Formula & Symmetry & System & Theory & Remark & Result \\
\hline
orthorhombic NaEuAsS$_{4}$(110) surface & #40 & terminated by S over S and S & r2SCAN & - & direction-averaged surface stress (tensile positive) 0.7 N/m \\
monoclinic Rb$_{2}$Cu$_{3}$NpF$_{12}$ & #5 & - & r2SCAN+rVV10 & - & hull distance 71 meV atom⁻¹; atomization energy per atom 4.35 eV per atom; D$_{calc}$ 4.93 g/cm³; E$_{form}$ (SOC) -2.695 eV per atom \\
KPaWO6 & Imma & - & r2SCAN shifted to the HSE06 gap & - & direct absorption edge (α = 1 μm⁻¹) 4.09 eV; calculated absorption onset energy minus bandgap 0.64 eV; direct absorption edge (α = 10 μm⁻¹) 4.27 eV; α$_{dir}$(589 nm) 0.00 per μm; photovoltaic efficiency limit of a 0.5 μm film from direct optical transitions 0.3 % \\
tetragonal Ba$_{2}$CaWO$_{6}$ & #87 & antisite Ca on the Ba sublattice ($\mathrm{Ca_{Ba}}$) & r2SCAN with HSE06 band edges & - & ZPL position for electron capture by a center of charge +1 3.47 eV; Franck-Condon shift d$_{FC}$ for capture of an electron by a center of charge +1 1.45 eV; mean energy of the phonons coupled to electron capture by a center of charge +1 52 meV; lower-bound estimate of the Huang–Rhys parameter S for electron trapping in charge state +1 27.7; classical energy barrier to non-radiative electron capture by the defect in charge state +1 0.70 eV; peak emission energy E$_{em}$ for electron capture at charge +1 (if radiative) 2.02 eV \\
trigonal K$_{2}$NaRhH$_{6}$ & #164 & - & r2SCAN & - & magnitude of the Na quadrupole coupling constant 8.70 MHz; position of the highest-frequency peak in the sodium NQR spectrum 4.35 MHz; electric field gradient V$_{zz}$ at Rh 2.84 ×10²¹ V/m²; Rh quadrupolar asymmetry parameter η$_{Q}$ 0.00; electric field gradient V$_{zz}$ at H 0.97 ×10²¹ V/m²; H quadrupolar asymmetry parameter η$_{Q}$ 0.14 \\
cubic Ra$_{2}$ScReO$_{6}$ & #225 & - & HSE06 & - & calculated E$_{g}$ 0.8 eV \\
LaRhAl3 & I4mm & - & r2SCAN & - & electric field gradient V$_{zz}$ at La 9.04 ×10²¹ V/m²; La quadrupolar asymmetry parameter η$_{Q}$ 0.00; magnitude of the La quadrupole coupling constant 45.0 MHz; position of the highest-frequency peak in the lanthanum NQR spectrum 9.65 MHz \\
Ti2TaSi6 & C222 & V substituting for Ta, 1 in 4 & r2SCAN & - & unit-cell edge length a 4.713 Å; unit cell dimension b 8.154 Å; c-axis lattice parameter 6.537 Å; mean dopant–neighbour distance over the 10 closest atoms 2.628 Å; volumetric strain based on volume per atom -1.156 % \\
tetragonal LaRh$_{4}$B$_{4}$ & #86 & - & r2SCAN & - & L* (CIELAB colour) 75; a* coordinate in CIELAB color space 2; CIE 1976 b* coordinate 2; CIELAB chroma C* 2 \\
orthorhombic LaAuIn$_{4}$ & #63 & - & r2SCAN, for the best-conducting or the mean polarisation & - & lowest plasmon energy for the most conductive or the average polarisation 11.24 eV \\
rhombohedral P$_{2}$S$_{2}$Se & #166 & - & r2SCAN+D3(BJ) & - & incompressibility 46 GPa \\
a-In$_{19.8}$Sn$_{11.4}$Zr$_{5.5}$O$_{63.4}$ & - & - & r2SCAN+rVV10 & a learned potential made the glass & ⟨Z*⟩ of In 3.34 e; ⟨Z*⟩ of O -2.20 e; ⟨Z*⟩ of Sn 4.08 e; ⟨Z*⟩ of Zr 4.97 e \\
triclinic AgMgBr$_{4}$ & #2 & - & r2SCAN+rVV10 & - & electron mass 21° off the [1$\bar{1}$0] direction 0.70 m_e; effective mass of electrons at an angle of 15° to the crystallographic c axis 3.2 m_e; electron mass 28° off the [11$\bar{1}$] direction 19 m_e \\
monolayer Bi$_{2}$Te$_{2}$Se stacked on monolayer phosphorene & - & - & HSE06 with r2SCAN's spin-orbit shift & - & calculated band gap of phosphorene 1.55 eV \\
Cs2CuAuCl6 & I4/mmm & - & PBEsol & - & minimum optical phonon frequency ω$_{min}$ at the Γ point (imaginary modes negative) 44.33 cm⁻¹ \\
orthorhombic CsUTeO$_{6}$ & #74 & - & r2SCAN & - & conduction-band effective mass 1.50 m_e \\